With DFT (r2SCAN), we obtain for FeIrCaP<sub>2</sub> (I-4m2) a conventional cell volume of 151.2 Å³ and a number of formula units Z of 2.
Calculations on TiB (P2<sub>1</sub>/m) with hybrid DFT (HSE06) yield a conventional cell volume of 41.75 Å³ and a number of atoms in the cell of 4.
Calculations on PbZr<sub>3</sub> (I4/mmm) with DFT (r2SCAN) yield a conventional cell volume (8 atoms) of 185.1 Å³.
Calculations on BiBeO<sub>5</sub>P (P2<sub>1</sub>/c) with DFT (r2SCAN) yield a conventional cell volume of 372.5 Å³ and a number of atoms in the cell of 32.
With HISS, we obtain for BiTa<sub>2</sub>K<sub>3</sub>O<sub>9</sub> (P-3m1) a conventional cell volume of 193.4 Å³ and a number of formula units Z of 1.
With DFT-PBEsol, we obtain for AgP<sub>2</sub> (P2<sub>1</sub>/c) a conventional cell volume of 219.2 Å³ and a number of atoms in the cell of 12.
Calculations on AlB<sub>5</sub>As<sub>6</sub> (Amm2) with GFN1-xTB (tight binding) yield a conventional cell volume of 418.2 Å³, a number of atoms in the cell of 24 and a volume per atom of 17.42 Å³.
Calculations on NaHCl<sub>2</sub> (C2/m) with DFT (r2SCAN) yield a conventional cell volume (Z = 2) of 182.3 Å³.
With rigid-ion Morse (force field), we obtain for MgZn3O4 (Cc) a conventional cell volume (32 atoms) of 375.5 Å³.
Calculations on HfTeH2 (R3m) with PBEsol+D3(BJ)+SOC yield a conventional cell volume (hexagonal axes, 12 atoms) of 154.2 Å³ and a volume per atom of 12.85 Å³.
Calculations on NaSnBr3 (Cmc21) with r2SCAN+rVV10 yield a conventional cell volume of 631.6 Å³ and a number of formula units Z of 4.
Calculations on Cr<sub>3</sub>HfC<sub>2</sub>N<sub>2</sub> (C2/m) with HISS yield a conventional cell volume of 145.0 Å³ and a number of atoms in the cell of 16.
Calculations on HfCaO<sub>3</sub> (R3c) with hybrid DFT (HSE06) yield a conventional cell volume (hexagonal axes) of 391.1 Å³ and a number of atoms in the cell of 30.
With PBE+D3(BJ), we obtain for ordered WSe<sub>0.5</sub>S<sub>1.5</sub> (Cm) a conventional cell volume (12 atoms) of 215.9 Å³.
With DFT (r2SCAN), we obtain for Sn<sub>2</sub>Mo<sub>3</sub>Ti<sub>3</sub> (R32) a conventional cell volume (hexagonal axes) of 406.8 Å³ and a number of atoms in the cell of 24.
With DFT-PBE, we obtain for CoRuTaTi (P4mm) a conventional cell volume of 58.61 Å³ and a number of formula units Z of 1.